RbNaBeBr₄ (P2₁/m)
functional: r2SCAN+rVV10
electron band mass: 0.35 m_e

AgMgGaSe₃ (Cm), Mg_Ag, in the growth that favours it most
functional: r2SCAN+rVV10 with HSE06 band edges
E_f(q = +1, EF = E_VBM): -0.39 eV
E_f(q = 0, EF = E_VBM): 0.88 eV

C₁₀H₈AgN₃O₂ (P2/c)
functional: DFT (r2SCAN)
r2SCAN band gap without spin-orbit coupling: 1.05 eV

alpha-SrSiO₃ (C2/c), (101̄) slab, O-terminated, with Sr beneath, from the bulk band edges
functional: hybrid DFT (HSE06)
surface electron affinity (EA): 1.58 eV

V₅Mo₂Al (I4/mmm)
functional: DFT (r2SCAN)
density of states at the Fermi energy: 0.67 per eV per atom

ScTi₃ (Pmmn)
functional: DFT (r2SCAN)
Sc 3d PDOS at EF (states/eV/Sc atom): 0.48
Ti 3d PDOS at EF (states/eV/Ti atom): 0.89

Ca₄LaPd₅ (P4/mmm)
functional: DFT (r2SCAN)
unscreened Drude plasma energy: 4.29 eV
lowest principal unscreened plasma frequency: 4.12 eV
lowest-energy plasmon: 9.75 eV
plasmonic quality factor −ε1/ε2 at 633 nm: 0.87
solar absorptance of an opaque sample: 36 %
luminous transmittance of a 10 nm thick film: 42 %

Ti₃Sn₇O₂₀ (Cmmm)
functional: DFT (r2SCAN)
∂Eg/∂p: 15.5 meV/GPa
calculated bandgap volume deformation potential αV: -3.28 eV
calculated direct band gap deformation potential ∂Eg,dir/∂ln V: -3.28 eV
B: 212 GPa